Computed values

| formula | symmetry | functional | result |
|---|---|---|---|
| Cs2TiAl2As4 | P42/mcm | r2SCAN+rVV10 | volume 28.7 Å³/atom |
| Sb2O5 | P21/c | PBEsol | theoretical direct gap Eg,dir 0.436 eV |
| tetragonal CsAuBr3 perovskite | - | r2SCAN+rVV10 | low-frequency dielectric constant 16.2 |
| NbWSi4 | Cmmm | PET-OMat-S (machine-learned potential) | lowest q = 0 optical phonon frequency ν_opt (minus sign if imaginary) 163.4 cm-1 |